Simulation summary

| formula | space group | case | theory | result | expt. |
|---|---|---|---|---|---|
| Sr2PtP | Amm2 | - | hybrid DFT (HSE06) | minimum optical phonon frequency ω_min at the Γ point (imaginary modes negative) 59.62 1/cm | - |
| two-layer pseudowollastonite (CaSiO3) | C2/c | +2% (001) biaxial strain | DFT (r2SCAN) | minimum optical phonon frequency ω_min at the Γ point (imaginary modes negative) 60.23 1/cm; mean clamped-ion dielectric constant 2.693; n_∞ (orientational average) 1.641 | unstrained CaSiO3 (pseudowollastonite, C2/c): refractive index = 1.611 (at 589 nm) |
| Sr2SeTe | P4/mmm | - | DFT (PBEsol) | minimum optical phonon frequency ω_min at the Γ point (imaginary modes negative) 53.99 1/cm; average lattice thermal conductivity at 300 K 5.570 W/m-K; κ_L (⊥ c, 300 K) 5.869 W/m-K; lattice thermal conductivity in the c direction at 300 K 4.972 W/m-K; isotopically pure lattice thermal conductivity κ_pure at 300 K, averaged over x, y and z 5.687 W/m-K | - |
| RhAg3Pd2 | P4/mmm | - | MACE-MPA-0 (machine-learned potential) | minimum optical phonon frequency ω_min at the Γ point (imaginary modes negative) 58.51 1/cm | - |
| Sn3As4 | I-43d | - | DFT (PBEsol) | minimum optical phonon frequency ω_min at the Γ point (imaginary modes negative) 22.29 1/cm | - |
| antiperovskite Co3CuN | - | - | DFT (r2SCAN) | minimum optical phonon frequency ω_min at the Γ point (imaginary modes negative) 163.8 1/cm | - |
| Ba3Sb2O8 | R-3m | -1.2% (0001) biaxial strain | hybrid DFT (HSE06) | minimum optical phonon frequency ω_min at the Γ point (imaginary modes negative) -60.43 1/cm | - |
| K2SnZn2Te4 | C2/m | - | hybrid DFT (HSE06) | minimum optical phonon frequency ω_min at the Γ point (imaginary modes negative) 39.99 1/cm | - |
| SrCaZnAs2 | Cmc21 | +0.8% (100) biaxial strain | DFT (PBEsol) | minimum optical phonon frequency ω_min at the Γ point (imaginary modes negative) 77.34 1/cm | - |
| Pb5C4Ge | I-4m2 | - | DFT (PBEsol) | minimum optical phonon frequency ω_min at the Γ point (imaginary modes negative) 27.61 1/cm | - |
| Cu2SiS3 | Cmc21 | -3% equibiaxial strain in (001), other strain components zero | hybrid DFT (HSE06) | minimum optical phonon frequency ω_min at the Γ point (imaginary modes negative) 66.76 1/cm | - |
| Sn3Se4Te2 | P-3m1 | [11-20] axis strained uniaxially by +0.8% | r²SCAN+D3(BJ) | minimum optical phonon frequency ω_min at the Γ point (imaginary modes negative) 17.01 1/cm | - |
| Mg2SiSe4 | I-42m | - | PET-OMat-S (machine-learned potential) | minimum optical phonon frequency ω_min at the Γ point (imaginary modes negative) 54.81 1/cm | - |
| Sc2RuPd | P4/mmm | - | HISS | minimum optical phonon frequency ω_min at the Γ point (imaginary modes negative) 135.1 1/cm | - |
| PbSnSSe | R3m | +0.8% biaxial strain in the (0001) plane | DFT (PBEsol) | minimum optical phonon frequency ω_min at the Γ point (imaginary modes negative) 29.71 1/cm | - |
| TiTaW2Mo4 | P4/mmm | - | PET-MAD-S 1.6 (machine-learned potential) | minimum optical phonon frequency ω_min at the Γ point (imaginary modes negative) 112.1 1/cm | - |
| CaMgSi | F-43m | - | PET-MAD-S 1.6+D3(BJ) (machine-learned potential) | minimum optical phonon frequency ω_min at the Γ point (imaginary modes negative) 233.5 1/cm; average lattice thermal conductivity at 300 K 6.622 W/m-K; isotopically pure lattice thermal conductivity κ_pure at 300 K, averaged over x, y and z 6.752 W/m-K | - |
| Ga2B3As3Sb2 | Imm2 | - | DFT (r2SCAN) | minimum optical phonon frequency ω_min at the Γ point (imaginary modes negative) 56.52 1/cm | - |
| YZrAl4 | F-43m | - | DFT (PBEsol) | minimum optical phonon frequency ω_min at the Γ point (imaginary modes negative) 155.7 1/cm | - |
| CoPt4Ni | P4/mmm | +2.25% uniaxial strain along [100], other dimensions held | MACE-MPA-0 (machine-learned potential) | minimum optical phonon frequency ω_min at the Γ point (imaginary modes negative) 60.73 1/cm | - |
| Ba2N2Br | C2/c | - | PET-OMat-S (machine-learned potential) | minimum optical phonon frequency ω_min at the Γ point (imaginary modes negative) 58.28 1/cm | - |
| Ba2NCl | R-3m | - | PET-OMAD-S (machine-learned potential) | minimum optical phonon frequency ω_min at the Γ point (imaginary modes negative) 63.84 1/cm | - |
| Pb2HgSnSe4 | R-3m | - | PET-OMat-S (machine-learned potential) | minimum optical phonon frequency ω_min at the Γ point (imaginary modes negative) 19.63 1/cm | - |
| Cd3ZnTe3S | Pmm2 | [001] axis strained uniaxially by -2% | hybrid DFT (HSE06) | minimum optical phonon frequency ω_min at the Γ point (imaginary modes negative) 34.62 1/cm | - |